| Compound | Space group | Theory | Result |
|---|---|---|---|
| rock-salt YN | Fm-3m | LAK | unit-cell volume (Z = 4) 120.2 Å³ |
| Ti3PtAl2C | Fd-3m | r2SCAN meta-GGA | unit-cell volume (Z = 16) 1564 Å³ |
| CoPt3Cu2 | P4/mmm | r2SCAN meta-GGA | unit-cell volume 80.64 Å³; number of formula units Z 1 |
| AuNiSn | P-62m | PET-OMAD-S (machine-learned potential) | unit-cell volume 147.7 Å³; number of formula units Z 3 |
| MgGeO3 | C2/m | SevenNet-l3i5 (machine-learned potential) | unit-cell volume 211.8 Å³; number of formula units Z 4 |
| CoPd5Ge2Si | Pm | MACE-MPA-0 (machine-learned potential) | unit-cell volume 133.3 Å³; number of atoms in the cell 9 |
| Li2LaCeF8 | I-4 | r2SCAN+U | unit-cell volume 325.4 Å³; number of formula units Z 2; volume per atom 13.56 Å³ |
| CrS | P63/mmc | r2SCAN meta-GGA | unit-cell volume (4 atoms) 63.88 Å³; volume per atom 15.97 Å³ |